DFT results

Task: estimate the r2SCAN result for triclinic La(H₂PO₂)₃ (lanthanum(III) hypophosphite) in P1̄, No. 2.
Answer: shear elastic modulus 14.2 GPa, Young's modulus E 36.9 GPa, negative ratio of transverse to axial strain 0.30, crystal density 2.84 g cm⁻³, K 29.3 GPa and universal anisotropic index 1.2

Q: What does r2SCAN+rVV10 give for monoclinic InHg₂Se in C2/m, No. 12?
A: The electronic density of states N(E_F) with SO coupling is 0.019 per eV per atom.

Q: What does r2SCAN give for the Ge 3d core level of pyrite-type GeN2 in Pa-3 (reference: germanium, in space group 227)?
A: The binding energy with respect to the top of the valence band is 29.86 eV, the shift in binding energy is 0.50 eV, the initial-state shift is 0.15 eV and the final-state contribution to the CLS is 0.35 eV.

Q: What does r2SCAN give for orthorhombic Li₃GaF₆ (lithium hexafluorogallate) in Pna2₁, No. 33?
A: The K/G is 1.84, the longitudinal wave velocity is 5.64 km/s, the shear-wave speed c_s is 3.16 km/s, the mean sound velocity v_m is 3.52 km/s, the T_Debye is 489 K and the κ_L,min is 1.5 W/mK.

Q: What does r2SCAN give for tetragonal PdTa in P4/nmm, No. 129?
A: The electric field gradient V_zz at Ta is 6.12 ×10²¹ V/m², the Ta-site field-gradient asymmetry parameter is 0.00, the magnitude of the Ta quadrupole coupling constant is 469 MHz and the highest NQR transition frequency for Ta is 100 MHz.

Q: What does r2SCAN + spin-orbit coupling give for conduction-band electrons in tetragonal Zn₂HgMgSe₄ in I4̄2m, No. 121?
A: The Seebeck coefficient at 600 K and a carrier concentration of 1e+18 cm⁻³ is -332 μV/K, the Seebeck coefficient at 600 K and a carrier concentration of 1e+19 cm⁻³ is -153 μV/K and the Seebeck coefficient at 600 K and a carrier concentration of 1e+20 cm⁻³ is -48 μV/K.

Task: estimate the r2SCAN result for cubic GaNi₂O₄ in Fd3̄m, No. 227.
Answer: ΔE_f -1.5 eV per atom

Task: estimate the PBEsol result for trigonal ULi₄K₂O₆ in P3̄m1, No. 164 (remark: doubtful).
Answer: directionally averaged hole effective mass (harmonic mean) 2.199 m_0